Calculations on hexagonal delafossite YCuO2 with r²SCAN yield a change of the gap with temperature near 300 K at a fixed lattice, with r2SCAN's phonons of -0.645 meV/K.